Calculated properties

compound; space group; functional; formation energy [eV per atom]; measured
Ag2TeF6; P42/mnm; r2SCAN; -1.69; -
Be2SnGeSb2As2; C2, monoclinic; HSE06; -0.10; -
YSc2Ge4 (yttrium scandium germanide); Immm, orthorhombic; PBEsol; -0.77; -
Hf2PS2; P6_3/mmc, hexagonal; r2SCAN+rVV10; -1.61; -
Sc2S3; Fddd; r2SCAN+rVV10; -2.21; formation enthalpy -1171.5 kJ/mol, or -2.4284 eV/atom (298 K)
ordered HgS0.25Te0.75; P-43m, cubic; SevenNet-l3i5+D3(BJ) (machine-learned potential); -0.10; -
beta-V2O5; P21/m; r2SCAN+rVV10; -2.49; V2O5 (Pmmn): formation enthalpy -373 kcal/mol (298 K)
TaMo6Cr intermetallic; Cmmm, orthorhombic; SevenNet-0 (machine-learned potential); -0.06; -